Calculated properties

According to r2SCAN shifted to the HSE06 gap, Ga2 Mn1 S3 Se1 (#1) has a refractive index at 589 nm (at 39° from c) of 2.44, a refractive index at 589 nm (at 42° from a) of 2.47 and a refractive index at 589 nm (at 49° from b) of 2.48.

According to r2SCAN+rVV10 shifted to the HSE06 gap, C6H8FeN8O2S2 (C2/c) has a refractive index at 589 nm (perpendicular to the ab plane) of 1.62, a refractive index at 589 nm (along b) of 1.80 and a refractive index at 589 nm (along a) of 1.96.

According to r2SCAN+rVV10 shifted to the HSE06 gap, Cl1 Cs2 O2 (#12) has a refractive index at 589 nm (along b) of 1.62, a refractive index at 589 nm (at 23° from a) of 1.63 and a refractive index at 589 nm (at 51° from c) of 1.71.

At the r2SCAN+rVV10 shifted to the HSE06 gap level, Dy1 Po2 Tl1 (#166) shows a refractive index at 589 nm (across c) of 4.33 and a refractive index at 589 nm (along c) of 4.27.

At the r2SCAN shifted to the HSE06 gap level, I1 In2 Mn1 O8 (#65) shows a refractive index at 589 nm (along a) of 2.16, a refractive index at 589 nm (along b) of 1.97 and a refractive index at 589 nm (along c) of 2.10.

At the r2SCAN+rVV10 shifted to the HSE06 gap level, Br4 Na1 Np1 (#74) shows a refractive index at 589 nm (along a) of 1.77, a refractive index at 589 nm (along b) of 1.90 and a refractive index at 589 nm (along c) of 1.84.

According to r2SCAN shifted to the HSE06 gap, Ca1 Ir1 O6 Rh1 (#163) has a refractive index at 589 nm (across c) of 1.66 and a refractive index at 589 nm (along c) of 1.80.

According to r2SCAN+rVV10 shifted to the HSE06 gap, (C10H6)(C8H4N2) (P-1) has a refractive index at 589 nm (at 35° from a) of 1.54, a refractive index at 589 nm (at 52° from b) of 1.82 and a refractive index at 589 nm (at 30° from c) of 2.49.

According to r2SCAN+rVV10 shifted to the HSE06 gap, Ag2 Np1 Se3 (#157) has a refractive index at 589 nm (across c) of 3.51 and a refractive index at 589 nm (along c) of 3.10.

According to r2SCAN+U shifted to the HSE06 gap, Ag5 F12 Mn2 (#12) has a refractive index at 589 nm (perpendicular to the ab plane) of 2.01, a refractive index at 589 nm (along a) of 3.22 and a refractive index at 589 nm (along b) of 3.50.

At the r2SCAN+U shifted to the HSE06 gap level, Cu2 Mn1 O6 Pa1 (#1) shows a refractive index at 589 nm (at 46° from a) of 2.31, a refractive index at 589 nm (at 7° from b) of 2.50 and a refractive index at 589 nm (at 38° from c) of 2.61.

At the r2SCAN shifted to the HSE06 gap level, B4 Ca1 F2 O6 (#2) shows a refractive index at 589 nm (perpendicular to the ab plane) of 1.45, a refractive index at 589 nm (at 11° from a) of 1.52 and a refractive index at 589 nm (at 18° from b) of 1.52.